Computed values

We ran DFT-r2SCAN on Mg4Ag5Al in P4/mmm and found that its elastic constant (C11) is 101 GPa, its elastic constant (C12) is 63.2 GPa, its elastic constant (C13) is 69.7 GPa, its elastic constant (C33) is 86.7 GPa, its elastic constant (C44) is 59.9 GPa and its elastic constant (C66) is 53.2 GPa.
When CaMgCuGa in C2/m is calculated with DFT-r2SCAN, the elastic constant (C44) is 26.2 GPa, the elastic constant (C55) is 45.6 GPa, the elastic constant (C66) is 39.1 GPa, the elastic constant (C15) is -3.1 GPa, the elastic constant (C25) is 11.8 GPa and the elastic constant (C35) is -17.7 GPa.
We ran DFT-r2SCAN on Na3MoO4F in Pnma and found that its elastic constant (C11) is 47.4 GPa, its elastic constant (C12) is 20.2 GPa, its elastic constant (C13) is 24.8 GPa, its elastic constant (C22) is 80.5 GPa, its elastic constant (C23) is 31.1 GPa and its elastic constant (C33) is 85.2 GPa.
We ran DFT-r2SCAN on ScPd6In5 in Cmmm and found that its elastic constant (C11) is 199 GPa, its elastic constant (C12) is 77.1 GPa, its elastic constant (C13) is 119 GPa, its elastic constant (C22) is 202 GPa, its elastic constant (C23) is 124 GPa and its elastic constant (C33) is 155 GPa.
When NiNb2O6 in P1 is calculated with r2SCAN+U, the elastic constant (C24) is -38.7 GPa, the elastic constant (C25) is -6.1 GPa, the elastic constant (C26) is -11.9 GPa, the elastic constant (C34) is -24.5 GPa, the elastic constant (C35) is -32.9 GPa and the elastic constant (C36) is 8.4 GPa.
We ran PBEsol+U on ordered Sr0.5Ca0.5VO3 in Pmc2_1 and found that its elastic constant (C44) is 109 GPa, its elastic constant (C55) is 104 GPa and its elastic constant (C66) is 84.7 GPa.
We ran r2SCAN+rVV10 on Sr2CaS3 in Immm and found that its elastic constant (C44) is 29.4 GPa, its elastic constant (C55) is 55.1 GPa and its elastic constant (C66) is 29.5 GPa.
When MnRuAl12 in Amm2 is calculated with DFT-r2SCAN, the elastic constant (C11) is 173 GPa, the elastic constant (C12) is 58.6 GPa, the elastic constant (C13) is 68.0 GPa, the elastic constant (C22) is 258 GPa, the elastic constant (C23) is 39.3 GPa and the elastic constant (C33) is 214 GPa.
When BiN3S4Cl4 in P-1 is calculated with r2SCAN+rVV10, the elastic constant (C44) is 5.4 GPa, the elastic constant (C55) is 10.4 GPa, the elastic constant (C66) is 3.4 GPa, the elastic constant (C14) is -0.4 GPa, the elastic constant (C15) is -2.7 GPa and the elastic constant (C16) is 1.9 GPa.
We ran DFT-r2SCAN on CoCu2 in Cmcm and found that its elastic constant (C11) is 244 GPa, its elastic constant (C12) is 163 GPa, its elastic constant (C13) is 84.8 GPa, its elastic constant (C22) is 258 GPa, its elastic constant (C23) is 104 GPa and its elastic constant (C33) is 294 GPa.
We ran r2SCAN+U on alluaudite-type NaCo3(HAsO4)2(AsO4) and found that its elastic constant (C11) is 168 GPa, its elastic constant (C12) is 64.8 GPa, its elastic constant (C13) is 74.4 GPa, its elastic constant (C22) is 170 GPa, its elastic constant (C23) is 81.3 GPa and its elastic constant (C33) is 180 GPa.
When Ca2Cu3AlGe4 in P-4m2 is calculated with DFT-r2SCAN, the elastic constant (C11) is 138 GPa, the elastic constant (C12) is 55.8 GPa, the elastic constant (C13) is 52.5 GPa, the elastic constant (C33) is 170 GPa, the elastic constant (C44) is 48.1 GPa and the elastic constant (C66) is 43.8 GPa.
We ran DFT-r2SCAN on Y6Ga2S in P2_1/c and found that its elastic constant (C46) is -0.3 GPa.
When Ba8Zn2Ga in C2/m is calculated with DFT-r2SCAN, the elastic constant (C46) is 1.2 GPa.
When PdZnAl in I4mm is calculated with DFT-r2SCAN, the elastic constant (C11) is 164 GPa, the elastic constant (C12) is 146 GPa, the elastic constant (C13) is 109 GPa, the elastic constant (C33) is 211 GPa, the elastic constant (C44) is 83.9 GPa and the elastic constant (C66) is 62.2 GPa.
When YAu2In2 in Pmmn is calculated with DFT-r2SCAN, the elastic constant (C44) is 22.9 GPa, the elastic constant (C55) is 23.7 GPa and the elastic constant (C66) is 20.9 GPa.
We ran DFT-r2SCAN on KMn(SeO4)2 in P-1 and found that its elastic constant (C44) is 19.7 GPa, its elastic constant (C55) is 17.6 GPa, its elastic constant (C66) is 29.1 GPa, its elastic constant (C14) is 2.9 GPa, its elastic constant (C15) is 9.1 GPa and its elastic constant (C16) is -10.6 GPa.
When Ca3Al2Si2 in Immm is calculated with DFT-r2SCAN, the elastic constant (C11) is 139 GPa, the elastic constant (C12) is 20.2 GPa, the elastic constant (C13) is 28.3 GPa, the elastic constant (C22) is 82.0 GPa, the elastic constant (C23) is 24.9 GPa and the elastic constant (C33) is 119 GPa.
When Ca2MgZn4Ga3 in P-4m2 is calculated with DFT-r2SCAN, the elastic constant (C11) is 98.7 GPa, the elastic constant (C12) is 30.8 GPa, the elastic constant (C13) is 45.4 GPa, the elastic constant (C33) is 97.0 GPa, the elastic constant (C44) is 34.6 GPa and the elastic constant (C66) is 33.4 GPa.
We ran DFT-r2SCAN on Ag2ZnIn2S5 in Cm and found that its elastic constant (C11) is 101 GPa, its elastic constant (C12) is 38.7 GPa, its elastic constant (C13) is 53.7 GPa, its elastic constant (C22) is 91.4 GPa, its elastic constant (C23) is 50.2 GPa and its elastic constant (C33) is 81.1 GPa.
When La2IrAl3 in R-3m is calculated with DFT-r2SCAN, the elastic constant (C11) is 155 GPa, the elastic constant (C12) is 59.2 GPa, the elastic constant (C13) is 67.4 GPa, the elastic constant (C33) is 152 GPa, the elastic constant (C44) is 59.5 GPa and the elastic constant (C14) is -3.3 GPa.
We ran r2SCAN+rVV10 on Ba2ZnHfSe5 in Cmc2_1 and found that its elastic constant (C44) is 18.2 GPa, its elastic constant (C55) is 35.2 GPa and its elastic constant (C66) is 30.6 GPa.
We ran DFT-r2SCAN on Ba2Pd6GaP in R-3m and found that its elastic constant (C11) is 137 GPa, its elastic constant (C12) is 70.8 GPa, its elastic constant (C13) is 75.9 GPa, its elastic constant (C33) is 115 GPa, its elastic constant (C44) is 22.9 GPa and its elastic constant (C14) is -9.1 GPa.
When Ba6TeSe3S2 in C2/m is calculated with r2SCAN+rVV10, the elastic constant (C11) is 88.7 GPa, the elastic constant (C12) is 14.8 GPa, the elastic constant (C13) is 17.0 GPa, the elastic constant (C22) is 70.1 GPa, the elastic constant (C23) is 36.6 GPa and the elastic constant (C33) is 67.3 GPa.